Crystal  Space group  System  Method  Remark  Result  measured
LaTaON₂ (lanthanum tantalum oxynitride)  Fmmm, orthorhombic  neutral V(La) center, La-rich chemical potentials  DFT (r2SCAN)  Another defect let the crystal relax to a form that is 4 meV per atom lower, so the crystal is unstable at 0 K  unrelaxed formation energy 10.04 eV  -
Ba2RuNbO6  I4/mmm  -  DFT (r2SCAN)  -  density of states within about 0.4 eV of the Fermi level 0.275 states/eV per atom; spin polarisation near the Fermi level -85.59 %; largest spin moment on one atom 0.791 μB  -
Cu₂O₁₃Zr₆  P1̄, triclinic  without spin polarization  DFT (r2SCAN)  -  volume 13 Å³ per atom  -
AsInNi  P4/nmm, tetragonal  -  DFT-PBEsol  -  volume 17 Å³ per atom  -
FeRh₂Ta  P4/mmm, tetragonal  -  r²SCAN + SOC  -  magnetic anisotropy constant -0.71 MJ/m³; magnetic anisotropy energy -0.25 meV per magnetic atom; spin magnetisation 0.55 T  -
CuGa₄PtY₂  Amm2, orthorhombic  -  DFT (r2SCAN)  -  field gradient Vzz (Cu) 1.74 ×10²¹ V/m²; field gradient's asymmetry (Cu) 0.11; quadrupole coupling size (Cu) 9.27 MHz; highest NQR line (Cu) 4.64 MHz  -
Nb3VO8  Cm  -  r²SCAN+U  -  plasma frequency 1.80 eV; rms Fermi velocity 3.34 ×10⁵ m/s; resistivity times mean free path 57.2 ×10⁻¹⁶ Ω m²; lowest plasma frequency 0.38 eV; highest plasma frequency 2.72 eV; resistivity times mean free path along best axis 25.7 ×10⁻¹⁶ Ω m²  -
CrPS₃Te  C2/m, monoclinic  T/K = 300  r²SCAN+rVV10  -  median free path (heat carriers) 72 nm; median speed (heat carriers) 2.3 km/s; median lifetime (heat carriers) 28 ps  -
CuHfSn  P6₃mc, hexagonal  ε_[11̄00] = -1%, uniaxial  MACE-MPA-0 (machine-learned potential)  -  energy relative to the unstrained cell 0.960 meV/atom; uniaxial stress, positive in tension -1.664 GPa  -
Al₂Br₈CsNa  R3̄, rhombohedral  -  r²SCAN + SOC  -  valence spin splitting 0.00 meV; valence spin splitting coefficient α 0.00 eV Å; conduction spin splitting 0.00 meV; conduction spin splitting coefficient α 0.00 eV Å  -
transjordanite (dinickel phosphide)  -  -  DFT (r2SCAN)  -  superconducting gap 0.15 meV; gap spread 52 %; London penetration depth 63 nm; coherence length 280 nm; Sommerfeld coefficient with phonon enhancement 7.1 mJ/(K² mol of formula units); states of both spins at Fermi level 0.67 per eV per atom  -
(101̄0) BiF₆Mo surface  R3̄, rhombohedral  film 4.9 angstroms in thickness  DFT-PBEsol  -  largest spin moment on one atom 1.856 μB  -
AgSe₃Ta  Cmcm, orthorhombic  -  DFT (r2SCAN)  -  states at the Fermi level per eV per atom of its element (Ag 4d) 0.010; states at the Fermi level per eV per atom of its element (Ta 5d) 0.058; states at the Fermi level per eV per atom of its element (Se 4p) 0.021  -
CaCuSbSe₃  P2₁/m, monoclinic  -  DFT (r2SCAN)  -  calculated band gap 0.8 eV  -
O-In-Ga-Zn glass (14.3 at.% In, 14.3 at.% Ga and 14.3 at.% Zn, balance O)  -  interstitial Zn (Zn_i), avg. over sites  DFT (r2SCAN)  the same calculation in HSE06 failed its lab check; a learned potential made the glass; only 1 of 6 sites gave a value  transition level above valence band (+2/0) 2.09 eV  -
RhSbAs  P21/c  -  hybrid DFT (HSE06)  -  calculated band gap 0.6 eV  band gap 0.4 eV (ceramic, 300 to 500 K, thermal gap, approximate, resistivity vs temperature)